compound & space group & functional & result \\
\hline
KMg3AsTe2 & P63/mmc & r2SCAN & unit cell volume (Z = 2) 428.7 Å³ \\
CuPdAu7 & P312 & r2SCAN & unit cell volume 149.8 Å³; number of formula units Z 1 \\
C$_5$H$_6$N$_2$OSe & P2$_1$/c & r2SCAN+rVV10 & unit cell volume (Z = 4) 598.8 Å³ \\
Sr4SbPBr2 & P21/m & r2SCAN & unit cell volume (Z = 2) 557.0 Å³ \\
LuO$_8$ScTa$_2$ & Cm & PET-MAD-S 1.6 (machine-learned potential) & unit cell volume (24 atoms) 340.0 Å³; volume per atom 14.17 Å³ \\
Ga2AlBSb4 & P3m1 & LDA & unit cell volume 203.0 Å³; number of atoms in the cell 8 \\
CdSn$_3$Te$_4$ & R$\bar{3}$m & r2SCAN & unit cell volume (hexagonal axes, 48 atoms) 1499 Å³ \\
AlCa$_2$Sn & P2$_1$/m & r2SCAN & unit cell volume (8 atoms) 234.9 Å³ \\
Al$_2$Mg$_2$Se$_3$Te$_2$ & P$\bar{3}$m1 & HSE06+D3 & unit cell volume (Z = 1) 233.6 Å³ \\
F$_8$Li$_5$Y & I$\bar{4}$m2 & PBEsol & unit cell volume 278.8 Å³; number of formula units Z 2; volume per atom 9.958 Å³ \\
Hg$_2$MgTe$_3$ & P3m1 & r2SCAN+rVV10 & unit cell volume 205.6 Å³; number of formula units Z 1 \\
KBaBiWO6 & F-43m & PET-OMAD-S (machine-learned potential) & unit cell volume 608.0 Å³; number of atoms in the cell 40 \\
AsSe$_4$Sn$_5$ & I4/m & r2SCAN+rVV10 & unit cell volume (Z = 2) 519.8 Å³ \\
As$_5$CuSn$_3$ & Cm & r2SCAN+rVV10 & unit cell volume (Z = 16) 3576 Å³ \\
CdHgZn2S4 & R3m & r2SCAN+rVV10 & unit cell volume (hexagonal axes) 532.2 Å³; number of formula units Z 3 \\
Rb2TeCl2F4 & P-1 & r2SCAN & unit cell volume 441.5 Å³; number of formula units Z 2 \\
C$_{14}$H$_{12}$CdN$_4$OS$_2$ & C2/c & r2SCAN+rVV10 & unit cell volume 1495 Å³; number of atoms in the cell 136; volume per atom 10.99 Å³ \\
Cu$_2$HgS$_4$Sn & I$\bar{4}$2m & LDA & unit cell volume (Z = 2) 324.0 Å³ \\
Mg2ScPd9 & R-3m & PBEsol & unit cell volume (hexagonal axes, 36 atoms) 597.4 Å³ \\
Fe$_3$Ge$_2$Mo$_3$ & R32 & PET-OMat-S (machine-learned potential) & unit cell volume (hexagonal axes) 324.2 Å³; number of atoms in the cell 24 \\
CHf$_4$N$_3$ & I4/mmm & MACE-MPA-0 (machine-learned potential) & unit cell volume (16 atoms) 188.3 Å³ \\
CaCrSiO5 & C2/c & r2SCAN & unit cell volume (32 atoms) 351.7 Å³ \\
La$_4$RuZn$_2$ & C2/m & PBEsol & unit cell volume 346.2 Å³; number of atoms in the cell 14 \\
CsF$_7$LuSc & Amm2 & r2SCAN & unit cell volume 317.4 Å³; number of formula units Z 2 \\